Formula; Symmetry; Theory; Maximum ρλ over the transport axes [×10⁻¹⁶ Ω m²]
tetragonal KIrP; P4/nmm; r2SCAN+rVV10; 251